Computed values

Calculations on HfRh$_{4}$ in I4/m, #87 with r2SCAN meta-GGA yield a permittivity at 633 nm (ε1) of -15 and a permittivity at 633 nm (ε2) of 45.

With r2SCAN meta-GGA, we obtain for Zr7Ru3 in P63mc a permittivity at 633 nm (ε1) of 0.00 and a permittivity at 633 nm (ε2) of 31.

With r2SCAN meta-GGA, we obtain for MgAgAl4 in C2/m a permittivity at 633 nm (ε1) of -25 and a permittivity at 633 nm (ε2) of 30.

With r2SCAN meta-GGA, we obtain for ordered Ta$_{0.2}$Nb$_{0.8}$Mo in P4/mmm, #123 a permittivity at 633 nm (ε1) of -3.5 and a permittivity at 633 nm (ε2) of 19.

Calculations on La2TiRh3As4 in P-4m2 with r2SCAN meta-GGA yield a permittivity at 633 nm (ε1) of 2.6 and a permittivity at 633 nm (ε2) of 18.

With r2SCAN meta-GGA, we obtain for SrAg$_{9}$Bi$_{2}$ in R-3m, #166 a permittivity at 633 nm (ε1) of -13 and a permittivity at 633 nm (ε2) of 16.

Calculations on V$_{4}$AuInC$_{2}$ in P-6m2, #187 with r2SCAN meta-GGA yield a permittivity at 633 nm (ε1) of -1.0 and a permittivity at 633 nm (ε2) of 29.

With r2SCAN meta-GGA, we obtain for LaMg3Ga2 in C2/m a permittivity at 633 nm (ε1) of -2.2 and a permittivity at 633 nm (ε2) of 26.

With r2SCAN meta-GGA, we obtain for LaAuGe in P-6m2, #187 a permittivity at 633 nm (ε1) of 3.9 and a permittivity at 633 nm (ε2) of 11.

Calculations on MoZn3 in P63/mmc with r2SCAN meta-GGA yield a permittivity at 633 nm (ε1) of 11 and a permittivity at 633 nm (ε2) of 19.

Calculations on W$_{6}$MoCr in P4/mmm, #123 with r2SCAN meta-GGA yield a permittivity at 633 nm (ε1) of 4.4 and a permittivity at 633 nm (ε2) of 23.

With r2SCAN meta-GGA, we obtain for NiAs-type CrSb in P63/mmc a permittivity at 633 nm (ε1) of 9.9 and a permittivity at 633 nm (ε2) of 19.